{"compound": "tetragonal Pd5Sn7", "space_group": "No. 107", "method": "r²SCAN", "unscreened Drude plasma frequency ħω_p [eV]": 3.73, "minimum unscreened plasma energy over polarizations [eV]": 3.45, "first (lowest) plasmon energy [eV]": 12.70, "−ε1/ε2 at 633 nm": 0.41, "percentage of solar radiation absorbed by an opaque slab [%]": 34, "T_lum (film thickness 10 nm) [%]": 21}
{"compound": "hexagonal Sc3Ru3Ge2Si", "space_group": "No. 189", "method": "r²SCAN", "unscreened Drude plasma frequency ħω_p [eV]": 2.72, "minimum unscreened plasma energy over polarizations [eV]": 0.70, "first (lowest) plasmon energy [eV]": 19.20, "percentage of solar radiation absorbed by an opaque slab [%]": 46, "T_lum (film thickness 10 nm) [%]": 24, "hyperbolic window width [eV]": 0.27}
{"compound": "monoclinic Ca3Au7Ga4", "space_group": "No. 12", "method": "r²SCAN", "unscreened Drude plasma frequency ħω_p [eV]": 4.34, "minimum unscreened plasma energy over polarizations [eV]": 3.98, "first (lowest) plasmon energy [eV]": 11.70, "−ε1/ε2 at 633 nm": 0.60, "percentage of solar radiation absorbed by an opaque slab [%]": 32, "T_lum (film thickness 10 nm) [%]": 27}
{"compound": "tetragonal AgInBi2", "space_group": "No. 123", "method": "r2SCAN+rVV10", "unscreened Drude plasma frequency ħω_p [eV]": 6.95, "minimum unscreened plasma energy over polarizations [eV]": 6.02, "first (lowest) plasmon energy [eV]": 11.66, "−ε1/ε2 at 633 nm": 0.23, "percentage of solar radiation absorbed by an opaque slab [%]": 26, "T_lum (film thickness 10 nm) [%]": 13}
{"compound": "ZrPt7", "space_group": "I4/mmm", "method": "r²SCAN", "unscreened Drude plasma frequency ħω_p [eV]": 4.18, "minimum unscreened plasma energy over polarizations [eV]": 2.94, "−ε1/ε2 at 633 nm": 0.40, "percentage of solar radiation absorbed by an opaque slab [%]": 32, "T_lum (film thickness 10 nm) [%]": 18, "hyperbolic window width [eV]": 0.00}
{"compound": "orthorhombic CaNi5Sb3", "space_group": "No. 63", "method": "r²SCAN", "unscreened Drude plasma frequency ħω_p [eV]": 2.78, "minimum unscreened plasma energy over polarizations [eV]": 2.41, "first (lowest) plasmon energy [eV]": 15.56, "−ε1/ε2 at 633 nm": 0.42, "percentage of solar radiation absorbed by an opaque slab [%]": 43, "T_lum (film thickness 10 nm) [%]": 37}
{"compound": "tetragonal WRh5Pt2", "space_group": "No. 139", "method": "r²SCAN", "unscreened Drude plasma frequency ħω_p [eV]": 5.35, "minimum unscreened plasma energy over polarizations [eV]": 4.15, "−ε1/ε2 at 633 nm": 0.49, "percentage of solar radiation absorbed by an opaque slab [%]": 25, "T_lum (film thickness 10 nm) [%]": 9, "hyperbolic window width [eV]": 0.00}
{"compound": "monoclinic Gd2B5", "space_group": "No. 14", "method": "r²SCAN", "unscreened Drude plasma frequency ħω_p [eV]": 1.51, "minimum unscreened plasma energy over polarizations [eV]": 1.32, "first (lowest) plasmon energy [eV]": 17.41, "percentage of solar radiation absorbed by an opaque slab [%]": 53, "T_lum (film thickness 10 nm) [%]": 33, "hyperbolic window width [eV]": 0.00}
{"compound": "monoclinic LaRhZn", "space_group": "No. 12", "method": "r²SCAN", "unscreened Drude plasma frequency ħω_p [eV]": 4.17, "minimum unscreened plasma energy over polarizations [eV]": 3.54, "first (lowest) plasmon energy [eV]": 11.61, "−ε1/ε2 at 633 nm": 0.02, "percentage of solar radiation absorbed by an opaque slab [%]": 44, "T_lum (film thickness 10 nm) [%]": 26}
{"compound": "tetragonal Sr2LaPt4Ga3", "space_group": "No. 115", "method": "r²SCAN", "unscreened Drude plasma frequency ħω_p [eV]": 3.36, "minimum unscreened plasma energy over polarizations [eV]": 2.06, "first (lowest) plasmon energy [eV]": 12.89, "−ε1/ε2 at 633 nm": 0.24, "percentage of solar radiation absorbed by an opaque slab [%]": 44, "T_lum (film thickness 10 nm) [%]": 35}
{"compound": "tetragonal BaPd2InSn", "space_group": "No. 129", "method": "r²SCAN", "unscreened Drude plasma frequency ħω_p [eV]": 4.33, "minimum unscreened plasma energy over polarizations [eV]": 3.53, "first (lowest) plasmon energy [eV]": 10.67, "−ε1/ε2 at 633 nm": 0.72, "percentage of solar radiation absorbed by an opaque slab [%]": 35, "T_lum (film thickness 10 nm) [%]": 45}
{"compound": "orthorhombic Mn5Rh3", "space_group": "No. 65", "method": "r²SCAN", "unscreened Drude plasma frequency ħω_p [eV]": 3.07, "minimum unscreened plasma energy over polarizations [eV]": 2.88, "first (lowest) plasmon energy [eV]": 9.91, "percentage of solar radiation absorbed by an opaque slab [%]": 40, "T_lum (film thickness 10 nm) [%]": 14, "hyperbolic window width [eV]": 0.00}
{"compound": "rhombohedral LaSc2Pd4Zn", "space_group": "No. 166", "method": "r²SCAN", "unscreened Drude plasma frequency ħω_p [eV]": 3.49, "minimum unscreened plasma energy over polarizations [eV]": 2.77, "first (lowest) plasmon energy [eV]": 11.81, "−ε1/ε2 at 633 nm": 0.80, "percentage of solar radiation absorbed by an opaque slab [%]": 38, "T_lum (film thickness 10 nm) [%]": 42}
{"compound": "tetragonal BaCa2MgCu", "space_group": "No. 123", "method": "r²SCAN", "unscreened Drude plasma frequency ħω_p [eV]": 2.81, "minimum unscreened plasma energy over polarizations [eV]": 2.72, "first (lowest) plasmon energy [eV]": 8.98, "−ε1/ε2 at 633 nm": 0.68, "percentage of solar radiation absorbed by an opaque slab [%]": 41, "T_lum (film thickness 10 nm) [%]": 45}
{"compound": "orthorhombic BaAg5In2", "space_group": "No. 71", "method": "r²SCAN", "unscreened Drude plasma frequency ħω_p [eV]": 5.02, "minimum unscreened plasma energy over polarizations [eV]": 4.37, "first (lowest) plasmon energy [eV]": 8.00, "−ε1/ε2 at 633 nm": 1.4, "percentage of solar radiation absorbed by an opaque slab [%]": 27, "T_lum (film thickness 10 nm) [%]": 36}
{"compound": "orthorhombic Sc2GaAl3", "space_group": "No. 25", "method": "r²SCAN", "unscreened Drude plasma frequency ħω_p [eV]": 4.61, "minimum unscreened plasma energy over polarizations [eV]": 3.72, "first (lowest) plasmon energy [eV]": 15.08, "percentage of solar radiation absorbed by an opaque slab [%]": 43, "T_lum (film thickness 10 nm) [%]": 24, "hyperbolic window width [eV]": 0.00}
{"compound": "Mg8Al", "space_group": "I4/mmm", "method": "r²SCAN", "unscreened Drude plasma frequency ħω_p [eV]": 6.99, "minimum unscreened plasma energy over polarizations [eV]": 6.92, "first (lowest) plasmon energy [eV]": 11.40, "−ε1/ε2 at 633 nm": 2.9, "percentage of solar radiation absorbed by an opaque slab [%]": 11, "T_lum (film thickness 10 nm) [%]": 21}
{"compound": "Y2CoInC", "space_group": "P4/mmm", "method": "r²SCAN", "unscreened Drude plasma frequency ħω_p [eV]": 2.62, "minimum unscreened plasma energy over polarizations [eV]": 2.40, "first (lowest) plasmon energy [eV]": 14.07, "percentage of solar radiation absorbed by an opaque slab [%]": 46, "T_lum (film thickness 10 nm) [%]": 27, "hyperbolic window width [eV]": 0.00}
{"compound": "LaZn2Ga", "space_group": "Amm2", "method": "r²SCAN", "unscreened Drude plasma frequency ħω_p [eV]": 2.60, "minimum unscreened plasma energy over polarizations [eV]": 2.44, "first (lowest) plasmon energy [eV]": 12.88, "−ε1/ε2 at 633 nm": 0.00, "percentage of solar radiation absorbed by an opaque slab [%]": 38, "T_lum (film thickness 10 nm) [%]": 15}
{"compound": "SrNi4Bi12", "space_group": "Im-3", "method": "r2SCAN+rVV10", "unscreened Drude plasma frequency ħω_p [eV]": 3.67, "first (lowest) plasmon energy [eV]": 14.74, "−ε1/ε2 at 633 nm": 0.33, "percentage of solar radiation absorbed by an opaque slab [%]": 33, "T_lum (film thickness 10 nm) [%]": 19, "average interband ε₂ between 800 and 2500 nm": 51}
{"compound": "tetragonal ZrTiMn2", "space_group": "No. 123", "method": "r²SCAN", "unscreened Drude plasma frequency ħω_p [eV]": 5.40, "minimum unscreened plasma energy over polarizations [eV]": 5.21, "first (lowest) plasmon energy [eV]": 16.62, "−ε1/ε2 at 633 nm": 0.03, "percentage of solar radiation absorbed by an opaque slab [%]": 43, "T_lum (film thickness 10 nm) [%]": 36}
{"compound": "hexagonal Sr5Cu4", "space_group": "No. 193", "method": "r²SCAN", "unscreened Drude plasma frequency ħω_p [eV]": 2.46, "minimum unscreened plasma energy over polarizations [eV]": 2.13, "first (lowest) plasmon energy [eV]": 5.97, "−ε1/ε2 at 633 nm": 1.4, "percentage of solar radiation absorbed by an opaque slab [%]": 35, "T_lum (film thickness 10 nm) [%]": 56}
{"compound": "orthorhombic BaCu2GaAl2", "space_group": "No. 63", "method": "r²SCAN", "unscreened Drude plasma frequency ħω_p [eV]": 3.12, "minimum unscreened plasma energy over polarizations [eV]": 1.88, "first (lowest) plasmon energy [eV]": 12.04, "percentage of solar radiation absorbed by an opaque slab [%]": 42, "T_lum (film thickness 10 nm) [%]": 17, "hyperbolic window width [eV]": 0.00}
{"compound": "cubic Ba4AgTi3O12", "space_group": "No. 229", "method": "r²SCAN", "unscreened Drude plasma frequency ħω_p [eV]": 2.59, "first (lowest) plasmon energy [eV]": 1.19, "width Δ(ħω) of the transparency band above the plasmon [eV]": 0.00, "percentage of solar radiation absorbed by an opaque slab [%]": 74, "T_lum (film thickness 10 nm) [%]": 86, "average interband ε₂ between 800 and 2500 nm": 6.5}